DFT results

According to r2SCAN+rVV10, melt-quenched amorphous germanium-selenium (29 at.% Ge and 71 at.% Se) (remark: a learned potential made the glass; this method failed its lab check; its conductivities tend to be low) has a vibrational thermal conductivity at 600 K in the Allen–Feldman model of 0.145 W/m-K.
According to r2SCAN+rVV10, Rb2PaSnSe4 [P2/m, No. 10] has a cohesive energy of 4.17 eV atom⁻¹ and a density ρ of 5.47 g/cm^3.
According to PBEsol, Ca3As2O6 [P2_1/c, No. 14] (temperature: 300) has a maximum directional κ_lat at T = 300 K from the phonon BTE with PBEsol force constants of 1.43 W/m-K, an average κL at 300 K without isotope scattering (PBEsol, phonon BTE) of 1.24 W/m-K, a 4ph share of the total scattering rate of heat-carrying phonons in a PBEsol phonon BTE calculation at 300 K of 13.7 %, a mean free path at which the normalised cumulative κph reaches 0.5 at 300 K in PBEsol BTE calculations of 9.1 nm, a lattice thermal conductivity along the a axis at 300 K from the Boltzmann transport equation with the PBEsol functional of 1.38 W/m-K and a lattice thermal conductivity along the b axis at 300 K from the Boltzmann transport equation with PBEsol of 1.12 W/m-K.
According to r2SCAN+rVV10, a neutral Se vacancy in GeSe2 [Ibam] (Se-rich) has a formation energy without structural relaxation of 2.50 eV and a net magnetic moment change Δμ of 0.0 Bohr magnetons.
At the r2SCAN+rVV10 level, melt-quenched amorphous silicon-boron-oxygen (17 at.% Si, 74 at.% B and 9 at.% O, 2.063 g/cm3) (remark: a learned potential made the glass) shows a harmonic vibrational heat capacity per unit mass at 500 K of 1.39 J g⁻¹ K⁻¹ and a harmonic vibrational heat capacity per unit mass at 600 K of 1.48 J g⁻¹ K⁻¹.
According to r2SCAN+rVV10 shifted to the HSE06 gap, Sr5Bi2O2 [P4/mmm, No. 123] has a static refractive index n(0) of 2.73, an optical permittivity ε_opt of 7.43, a refractive index at 589 nm of 3.18, a long-wavelength birefringence of 0.207, an optical birefringence at 589 nm of 0.072 and a direct absorption onset at α = 1 μm⁻¹ of 1.42 eV.
At the r2SCAN+SOC level, Sc_{Zr} in Zr2Pd9Al [P4/mmm, No. 123] (1 in 4) (remark: doubtful: it includes the strain energy of another functional's geometry) shows a substitution energy E_sub of -0.04 eV.
According to rev-vdW-DF2, InB4N2Sb3 [R3m, No. 160] has a V/N of 15.3 Å^3/atom.
At the r2SCAN+rVV10 level, a (0001)-oriented surface of SrCa2P2 [P-3m1, No. 164] (top layer Ca, then P) shows a perpendicular relaxation of the outermost calcium atoms away from the slab's central plane of 0.01 Å.
At the r2SCAN+rVV10 level, LaYC [P3m1, No. 156] shows a principal component of the electric field gradient at the lanthanum site of -18.4 ×10²¹ V/m², a (Vxx − Vyy)/Vzz at the La site of 0.00, a La quadrupolar coupling magnitude of 91.8 MHz, a La NQR frequency ν_NQR (highest line) of 19.7 MHz, a principal component of the electric field gradient at the yttrium site of 0.10 ×10²¹ V/m² and a (Vxx − Vyy)/Vzz at the Y site of 0.00.
At the r2SCAN+rVV10 level, CaBiN [Pccm, No. 49] shows a density ρ of 7.01 g/cm^3, an energy above the convex hull of competing phases of 3 meV/atom, a cohesive energy of 3.89 eV atom⁻¹ and a density of states at the Fermi level of 0.15 per eV per atom.
At the MS-PBEl level, Ag substituting for Pt in Pt2ZnGa2 [P-3m1] (8.33% Ag) shows a density of electronic states g(E) within roughly 0.4 eV on either side of the Fermi level of 0.287 states/eV per atom.
According to r2SCAN, Li2BaSiS4 [I-42m, No. 121] (at 300 K) has a median heat-carrier MFP of 32 nm, a median group velocity of heat-carrying phonons of 2.6 km s⁻¹ and a median phonon lifetime (heat-carrying modes) of 10 ps.
At the PET-OMat-S+D3(BJ) (machine-learned potential) level, monochlorosilane [Cmc2_1, No. 36] shows a formation enthalpy of -0.40 eV atom⁻¹.
At the r2SCAN+rVV10 shifted to the HSE06 gap level, RbMgPuCl6 [P-31c, No. 163] shows a static refractive index n(0) of 1.60, an optical permittivity ε_opt of 2.55, a refractive index at 589 nm of 1.61, a long-wavelength birefringence of 0.028, an optical birefringence at 589 nm of 0.031 and an Abbe's number of 55.
At the r2SCAN+U level, Nd4V5Si4O22 [P-1] (remark: 4f levels left out) shows a computed minimum direct energy gap of 0.38 eV.
According to r2SCAN, LiMnCl3 [R-3] has a net magnetic moment μ of 0.00 Bohr magnetons per atom.
At the HSE06 level, C8H8FNO2 [P2_1/c, No. 14] shows a computed bandgap of 4.95 eV.
At the r2SCAN level, CrAsSe [Pca21] shows an effective density of states at the valence band edge at 300 K of 8.9e+19 cm^-3, a valence-band separation Ev1 − Ev2 within the VBM spin channel of 0.09 eV and an energy spacing ΔE between the α- and β-spin valence-band tops of 0.01 eV.
According to r2SCAN+rVV10, C14H16FeN2O6 [P21/c] has an in-plane electron effective mass of 13 m0, an electron effective mass mn* (density of states) of 4.7 m0, an effective density of states in the conduction band at 300 K of 2.6e+20 cm^-3, a CB1–CB2 separation within the CBM spin channel of 0.00 eV, an energy distance to the bottom of the conduction band of opposite spin of 0.17 eV and an effective mass (holes) of 8.3 m0.
At the r2SCAN+rVV10 level, Ca2CeBr6 [C2/m] shows a net magnetic moment μ of 0.22 Bohr magnetons per atom.
According to r2SCAN, Ag2MnPbSe4 [I-42m, No. 121] (remark: without LO-TO splitting) has a highest-frequency Γ mode without LO–TO splitting of 231 1/cm.
At the MACE-MPA-0 (machine-learned potential) level, TiMn2Ga [Fm-3m] (+1.2% biaxial strain in the (001) plane) shows a V/N of 13.8 Å^3/atom.
At the r2SCAN+U level, SrLaVO4 [Cc] shows a net magnetic moment μ of 0.00 Bohr magnetons per atom.
According to mBEEF, Pb2TiSnO6 [P4mm, No. 99] has a V/N of 13.2 Å^3/atom.
According to r2SCAN, Hg2CdZnS4 [I-42m, No. 121] has a computed minimum direct energy gap of 0.76 eV and a computed fundamental gap including spin–orbit effects of 0.75 eV.
According to r2SCAN, Cr2MnAl [P4mm] has a lightness in the CIE L*a*b* color space of 75, a CIELAB a* of 1, a CIELAB yellow-blue coordinate b* of -1 and a C* (CIELAB color) of 1.
At the r2SCAN level, CoFeAs [P4/nmm] shows a net magnetic moment μ of 0.80 Bohr magnetons per atom.
At the PBEsol level, ScPt2Sn [P6_3/mmc, No. 194] shows a density of electronic states g(E) within roughly 0.2 eV on either side of the Fermi level of 0.437 states/eV per atom, a polycrystalline shear modulus in the Voigt-Reuss-Hill approximation of 48.62 GPa, a Young's modulus E in the Hill approximation of 132.5 GPa, a C11 of 253.2 GPa, a C12 of 149.1 GPa and a C13 of 107.4 GPa.
At the r2SCAN level, Hf2NbC3 [Immm, No. 71] shows a bulk modulus B of 269 GPa.
At the LDA level, Zr3CdC [Pm-3m, No. 221] (on the lattice of Zr3InC) shows a density of electronic states g(E) within roughly 0.2 eV on either side of the Fermi level of 0.529 states/eV per atom.
According to r2SCAN, BaCoTeO6 [P312, No. 149] has a density ρ of 5.39 g/cm^3, an energy above the convex hull of competing phases of -28 meV/atom and a cohesive energy of 4.58 eV atom⁻¹.